Calculated properties

At the PBE level, CaLa2Te4 (R-3m) shows a magnetic moment of 0.00 μB per formula unit.
According to PBE, CuGe4P3 (Amm2) has a total magnetic moment per formula unit of 0.00 μB.
At the r²SCAN level, Y2Co5B4 (Fmmm) shows a total magnetic moment per formula unit of 0.49 Bohr magnetons.
At the LAK level, MgMn3STe3 (Amm2) (remark: not the ground state) shows a total spin moment of 15.00 μB/formula unit.
According to r2SCAN+U, GaHfMoO6 (P4_2nm) has a total spin moment per formula unit of 0.00 μB.
According to r2SCAN+U, BaNiO2 (Cmcm) has a magnetic moment of 0.00 μB per formula unit.
At the r²SCAN level, ScTiAu4 (P4/mmm) shows a total spin moment per formula unit of 0.00 μB.
According to r²SCAN, HgAs2 (P6_3/mmc) has a magnetic moment per formula unit of 0.00 μB.